Computed values

Ti$_{4}$TaC$_{4}$ in I4/m, #87, H interstitial (H$_\text{i}$) by DFT-r2SCAN (remark: in a cell of 18 atoms) → H binding energy (one added atom) 0.60 eV, volume change on inserting one H atom -0.1 Å^3
NdSb in Fm-3m, interstitial H by r2SCAN+rVV10 (remark: 4f moments left out) → H binding energy (one added atom) -0.84 eV, volume change on inserting one H atom 0.3 Å^3, change in total magnetization of the cell upon insertion of one H atom 0.00 μB